Simulation summary

CoGa2TiO6 (R3) | r2SCAN+U | energy above hull (E_hull): 63 meV per atom | mass density: 5.68 g/cm^3
K2Y2TeS6 (C2/m) | r2SCAN+rVV10 | energy above hull (E_hull): 29 meV per atom | atomization energy per atom: 4.44 eV per atom | mass density: 3.18 g/cm^3 | formation energy per atom including spin-orbit coupling: -1.571 eV per atom
C9H12ClN (P-1) | r2SCAN+rVV10 | energy above hull (E_hull): 194 meV per atom | atomization energy per atom: 4.60 eV per atom | mass density: 1.29 g/cm^3
FeP3O9 (Cc) | r2SCAN+U | energy above hull (E_hull): 0.0 meV per atom | mass density: 3.05 g/cm^3 [expt.: FeP3O9 (amorphous): density = 2.8 g/cm³ (melt-quenched glass)]
Ac2MgRuO6 (Fm-3m) | r2SCAN | energy above hull (E_hull): 0.0 meV per atom | atomization energy per atom: 6.07 eV per atom | mass density: 8.84 g/cm^3 | formation energy per atom including spin-orbit coupling: -2.855 eV per atom
cinnabar (mercury(II) sulfide) (P3_221) | r2SCAN+rVV10 | energy above hull (E_hull): 0.0 meV per atom | atomization energy per atom: 2.15 eV per atom | mass density: 8.11 g/cm^3 | formation energy per atom including spin-orbit coupling: -0.249 eV per atom [expt.: density = 8.12 g/cm³ (cinnabar, 293 K), formation enthalpy = -13.9 kcal/mol, or -0.3014 eV/atom (cinnabar (red)); HgS (phase not stated): cohesive energy = 398.3 kJ/mol (enthalpy of atomisation at 298 K)]
K2TiTeSe2 (Cmcm) | r2SCAN+rVV10 | energy above hull (E_hull): 0.0 meV per atom | atomization energy per atom: 3.79 eV per atom | mass density: 3.70 g/cm^3 | formation energy per atom including spin-orbit coupling: -1.343 eV per atom
BaAcGa3O7 (Cmm2) | r2SCAN | energy above hull (E_hull): 0.0 meV per atom | atomization energy per atom: 5.51 eV per atom | mass density: 6.12 g/cm^3 | formation energy per atom including spin-orbit coupling: -2.680 eV per atom
TiRuF6 (R-3) | r2SCAN+U | energy above hull (E_hull): 69 meV per atom | mass density: 4.19 g/cm^3
PbZnTi2O6 (C2/c) | r2SCAN | energy above hull (E_hull): 70 meV per atom | atomization energy per atom: 5.60 eV per atom | mass density: 5.25 g/cm^3 | formation energy per atom including spin-orbit coupling: -2.501 eV per atom
TlCdSeCl (P3m1) | r2SCAN+rVV10 | energy above hull (E_hull): 74 meV per atom | atomization energy per atom: 2.82 eV per atom | mass density: 5.90 g/cm^3 | formation energy per atom including spin-orbit coupling: -0.854 eV per atom
Cu5PdCl12 (P-1) | r2SCAN+rVV10 | energy above hull (E_hull): 9 meV per atom | atomization energy per atom: 3.05 eV per atom | mass density: 3.62 g/cm^3
Pu2P3N7 (P21212) | r2SCAN | energy above hull (E_hull): 0.0 meV per atom | atomization energy per atom: 5.30 eV per atom | mass density: 7.83 g/cm^3 | formation energy per atom including spin-orbit coupling: -1.108 eV per atom
Na3In3OsO8 (R-3m) | r2SCAN | energy above hull (E_hull): 63 meV per atom | atomization energy per atom: 4.42 eV per atom | mass density: 6.21 g/cm^3 | formation energy per atom including spin-orbit coupling: -1.676 eV per atom
Sr6CuRu2O12 (C2/m) | r2SCAN | energy above hull (E_hull): 0.0 meV per atom | atomization energy per atom: 5.25 eV per atom | mass density: 5.64 g/cm^3
KGdHgTe3 (Cmcm) | r2SCAN+rVV10 | energy above hull (E_hull): 10 meV per atom | atomization energy per atom: 3.38 eV per atom | mass density: 6.39 g/cm^3 | formation energy per atom including spin-orbit coupling: -1.141 eV per atom